DFT results

According to DFT-r2SCAN, AuInO₂ (R-3m) (temperature: 300 K) has a cubic-to-harmonic force ratio in percent at classical thermal displacements of 19, a four-phonon share of heat-carrying phonon scattering in per cent of 15 and a percentage contribution of tunneling to thermal conductivity of 0.00.